DFT results

## La$_{2}$Hf$_{2}$O$_{7}$(110) on top of PbTe(110)
r2SCAN+rVV10 with HSE06 band edges results
VBO (La$_{2}$Hf$_{2}$O$_{7}$ − PbTe): -3.84 eV

## orthorhombic BaAu$_{2}$P$_{4}$ (Fddd), S dopant on a P site
r2SCAN with HSE06 band edges results
ε(+/0) − E$_{v}$: 0.67 eV
E$_{c}$ − ε(+/0): 0.01 eV

## Hf$_{5}$Ge$_{3}$(10$\bar{1}$0)/NbIr$_{3}$(110) interface
r2SCAN+rVV10 results
work of interfacial separation: 5.71 J m⁻²
closest atomic contact across the interface: 2.42 Å
interfacial contact potential: -0.83 eV

## rhombohedral AlSnSe (R$\bar{3}$m)
HSE06 + spin-orbit coupling results
equilibrium electron-hole pair density of the undoped crystal at 300 K: 1.1e+20 cm⁻³
equilibrium electron-hole pair density of the undoped crystal at 600 K: 1.9e+20 cm⁻³
equilibrium electron-hole pair density of the undoped crystal at 900 K: 2.7e+20 cm⁻³

## cubic V$_{4}$SbTe$_{8}$ (F$\bar{4}$3m)
r2SCAN+rVV10 results
DOS at the Fermi level: 0.73 per eV per atom

## rhombohedral In$_{3}$Ga$_{3}$Sn (R$\bar{3}$)
r²SCAN results
absolute value of eQV_zz/h at the gallium nucleus: 14.9 MHz
highest ν$_{NQR}$(Ga): 7.65 MHz

## rhombohedral Mg$_{9}$Si$_{5}$ (R$\bar{3}$c)
r2SCAN shifted to the HSE06 gap results
calculated energy difference ΔE (absorption onset minus band gap): 0.57 eV
direct absorption onset at α = 10 μm⁻¹: 1.27 eV
α$_{direct}$ at λ = 589 nm: 58 per μm
photovoltaic efficiency limit of a 0.5 μm film from direct optical transitions: 9.2 %

## orthorhombic La$_{2}$ZrTe$_{5}$ (Pnma)
r2SCAN+rVV10 results
hull distance: 0.0 meV atom⁻¹
cohesive energy (E$_{coh}$): 4.95 eV atom⁻¹
density: 6.79 g/cm³
formation energy per atom including spin-orbit coupling: -1.574 eV atom⁻¹

## WRu3 (P63/mmc)
SevenNet-l3i5 (machine-learned potential) results
volume per atom: 14.4 Å^3/atom

## LiO(11$\bar{2}$0)/Sb$_{2}$S$_{3}$(100) interface
r2SCAN+rVV10 results
work of interfacial separation: 0.387 J m⁻²
closest atomic contact across the interface: 2.33 Å
interface dipole potential step ΔV: -0.761 eV

## monoclinic ordered Mg$_{0.2}$Cd$_{0.4}$Zn$_{0.4}$S (Cm)
HISS+SOC results
average electron effective mass: 0.22 m0

## trigonal Sc$_{3}$Zn$_{2}$Ga (P$\bar{3}$m1)
PBEsol results
resistivity ρ at 300 K: 29.8 μΩ-cm

## Ca2MnNi3Ge4 (P-4m2)
r²SCAN results
plasma frequency: 3.10 eV
√⟨v_F²⟩: 3.57 ×10⁵ m/s
bulk resistivity × electron mean free path: 19.3 ×10⁻¹⁶ Ω m²
lowest free-carrier plasma energy: 2.18 eV
largest principal plasma frequency: 3.47 eV
product of bulk resistivity and mean free path (ρ$_{0λ}$) along the optimal axis: 15.6 ×10⁻¹⁶ Ω m²

## YB5O9 (P21/c)
r²SCAN results
single-crystal elastic constant C11: 266 GPa
single-crystal elastic constant C12: 58.0 GPa
single-crystal elastic constant C13: 38.5 GPa
single-crystal elastic constant C22: 139 GPa
single-crystal elastic constant C23: 48.8 GPa
single-crystal elastic constant C33: 173 GPa

## AgMg15Hf8O32 (Cm)
HSE06 results
calculated band gap E$_{g}$: 2.14 eV

## monoclinic SbAsTe$_{3}$ (C2/m)
r2SCAN+rVV10 results
volume per atom: 31.5 Å^3/atom